| Compound | Symmetry | System | Method | Remark | Result |
|---|---|---|---|---|---|
| Ti4PTe5 | C2/m | - | r²SCAN | metallic, and in good metals electrons carry most of the heat | Pugh's ratio B/G 1.45; longitudinal acoustic velocity 4.14 km s⁻¹; speed of sound (transverse waves) 2.48 km s⁻¹; Debye sound velocity vD 2.74 km s⁻¹; Debye temperature 284 K; minimum lattice thermal conductivity κ_min 0.61 W/(m K) |
| alpha-Zr2N2S | - | - | HSE06+SOC | - | undoped electrical conductivity over relaxation time at 900 K 0.00073 ×10¹⁸ per Ω m s |
| Fe2Co2Ni5 | C2/m | - | r²SCAN | - | Fe 3d PDOS at EF (states/eV/Fe atom) 0.52; Co 3d PDOS at EF (states/eV/Co atom) 0.92; Ni 3d PDOS at EF (states/eV/Ni atom) 0.62 |
| V3Mn2Ga2 | R-3m | - | r²SCAN | - | calculated band gap 0.00 eV |
| Sc4Sb3As | Cmmm | - | r²SCAN | - | ε2^inter(0.5 eV) 6.0; ε2^inter(0.75 eV) 3.9; ε2^inter(1 eV) 14; ε2^inter(1.25 eV) 17; ε2^inter(1.5 eV) 17; ε2^inter(2 eV) 14 |
| scheelite-type SrZnF4 | - | - | r²SCAN | - | frequency of the highest phonon mode 505 cm^-1; highest long-wavelength LO phonon frequency ωLO 505 cm^-1; phonon band centre 232 cm^-1; TD derived from the average phonon frequency 446 K; largest phonon DOS gap 56 cm^-1; zero-point vibrational energy 43.2 meV/atom |
| MoFeIr2 | P4/mmm | +2.4% [001] uniaxial strain | GGA-PBEsol | - | volume per atom 13.5 A^3/atom |
| C14H15BrClN3O3 | P-1 | - | r2SCAN+rVV10 shifted to the HSE06 gap | - | long-wavelength limit of the optical refractive index n∞ 1.90; electronic dielectric constant 3.63; n(589 nm) 1.67; optical anisotropy Δn in the long-wavelength limit 0.668; birefringence at 589 nm 0.664; photon energy hν at the 1 per micron onset of direct absorption 1.84 eV |
| Sr2Y2Bi2P | I4/mmm | - | r2SCAN+rVV10 | - | heat of formation -1.20 eV atom⁻¹ |
| Ag2Zn(CO3)2 | R-3 | - | r²SCAN | - | single-crystal elastic constant C11 171 GPa; single-crystal elastic constant C12 87.2 GPa; single-crystal elastic constant C13 78.3 GPa; single-crystal elastic constant C33 102 GPa; single-crystal elastic constant C44 10.1 GPa; single-crystal elastic constant C14 -7.8 GPa |
| Ga3NPAs | P3m1 | neutral missing Ga atom (site 4 of 6), cell size N_atoms = 36 | LDA | - | largest on-site spin moment 0.707 μ_B |
| CaCdF4 | P4/mmm | - | r²SCAN | - | volume per atom 13.2 A^3/atom |